Computed values

Within DFT-r2SCAN, the (100) surface of Sc4Ge2O [I4/mmm] (8.3 Å film) is found to have an average nearest-neighbor distance ⟨d$_{NN}$⟩ of 2.418 Å, a slab thickness between the outermost nuclei of 6.654 Å and a shortest interatomic distance of 2.076 Å.